Cu₄Pd₁₅Sc (P4/mmm), nitrogen in an interstitial position; DFT (r2SCAN); binding energy of one added N atom -1.06 eV; volume that one added N atom takes up 8.6 Å³; change of the cell's net moment with one N atom added 0.00 μB